DFT results

compound  symmetry  case  method  electronic heat capacity coefficient γ [mJ/(mol K²)]  observed
Ru2BiO6  P-31m  (0001)-plane biaxial strain: +3%  PBEsol+DMFT  60.912  -
CaCrMnP2  I-4m2  -  PBEsol+DMFT  47.290  -
Co4Zn  I4/m  -  PBEsol+DMFT  69.55  -
VAgAl2  P4/mmm  -  PBEsol+DMFT  4.256  -
MoWO3  R3c  -  PBEsol+DMFT  0.825  -
Ni3Ir4  I4/mmm  -  PBEsol+DMFT  26.614  -
Nb2Ir3  I4/mmm  -  PBEsol+DMFT  10.945  -
Fe3Al2Si  P6_3/mmc  -  PBEsol+DMFT  98.04  -
dinickel silicide (Ni2Si)  P-62m  -  PBEsol+DMFT  2.676  -
FeCo2Al3  P4/mmm  -  PBEsol+DMFT  13.608  -
Ta2Co  I4/mcm  +1.5% uniaxial strain parallel to [110]  PBEsol+DMFT  6.060  -
Ni7Li3  C2/m  -  PBEsol+DMFT  80.03  -
MgCoIrSn  F-43m  -  PBEsol+DMFT  10.816  -
MgLaNi2As2  P-3m1  (10-10) slab, 10.7 Å thick  PBEsol+DMFT  8.886  -
TaVSi2SbP  P4mm  -  PBEsol+DMFT  6.006  -
Pt7Ni5  Pmm2  (010)-plane biaxial strain: +2%  PBEsol+DMFT  100.72  -
Hf5MnFe4  P4/mmm  -  PBEsol+DMFT  22.10  -
Sc2Rh4InAl  P4/mmm  -  PBEsol+DMFT  3.752  -
Mg2RhAl3  R-3m  -  PBEsol+DMFT  4.536  -
Nb2W  I4/mmm  -  PBEsol+DMFT  7.728  -
SrLaTi2O6  P4/mmm  -  PBEsol+DMFT  10.23  -
Zr3IrRh2Zn3  P-62m  -  PBEsol+DMFT  15.489  -
molybdenum disilicide (MoSi2)  Cmcm  -  PBEsol+DMFT  2.838  MoSi2 (I4/mmm): Sommerfeld coefficient 0.57 mJ/(mol K²) (low-temperature specific heat)
NiGeS2  P4/nmm  -  PBEsol+DMFT  3.564  -